At the r²SCAN+U level, CoCd2O4 (space group Fddd) shows a net moment of 0.00 μB/atom. At the r²SCAN+rVV10 level, Ag3CsS2 (space group C2/m) shows a net moment of 0.00 μB/atom.